Calculations on trigonal VTa4HfC6 (P-3m1, No. 164) with HSE06 yield a unit cell volume of 130.3 Å³ and a number of atoms in the cell of 12.
With OFR2, we obtain for hexagonal MgYCu (P-62m, No. 189) a volume of the conventional unit cell (9 atoms) of 186.6 Å³.
Calculations on tetragonal LaMnSi2 (P4/mmm, No. 123) with PBEsol yield a volume of the unit cell of 63.47 Å³, a number of atoms in the cell of 4 and a volume per atom of 15.87 Å³.
With r²SCAN, we obtain for monoclinic RaSi(PO4)2 (C2/m, No. 12) a conventional cell volume (Z = 2) of 310.6 Å³.